{"formula": "chalcopyrite CuBS₂", "xc": "r2SCAN+rVV10", "magnetic moment [μB/formula unit]": 0.00}
{"formula": "Ba₃Lu₂In₂O₉", "sg": "No. 146", "xc": "r2SCAN", "magnetic moment [μB/formula unit]": 0.00}
{"formula": "WMo₂ReSe₈", "sg": "No. 187", "xc": "LDA", "magnetic moment [μB/formula unit]": 0.00}
{"formula": "antiperovskite CoNi₃N", "xc": "r2SCAN", "magnetic moment [μB/formula unit]": 3.17}
{"formula": "MgZrF6", "sg": "Fm-3m", "xc": "r2SCAN+rVV10", "magnetic moment [μB/formula unit]": 0.00}
{"formula": "Zn₂VS₄", "sg": "No. 82", "xc": "SCAN", "remark": "another spin order may be lower", "magnetic moment [μB/formula unit]": 1.00}
{"formula": "Zn₂TaN₃", "sg": "No. 186", "xc": "r2SCAN", "magnetic moment [μB/formula unit]": 0.00}
{"formula": "Cr₄SnS₈", "sg": "No. 216", "xc": "r2SCAN", "magnetic moment [μB/formula unit]": 0.00}
{"formula": "Y10Pt5Bi", "sg": "P4/nbm", "xc": "r2SCAN", "remark": "the magnetic order is undecided", "magnetic moment [μB/formula unit]": 0.91}
{"formula": "HfTaFe₄", "sg": "No. 164", "xc": "r2SCAN+rVV10", "magnetic moment [μB/formula unit]": 7.88}
{"formula": "monoclinic silver sulfocyanide", "xc": "r2SCAN", "magnetic moment [μB/formula unit]": 0.00}
{"formula": "BaCa₄Ag₂", "sg": "No. 11", "xc": "r2SCAN", "magnetic moment [μB/formula unit]": 0.25}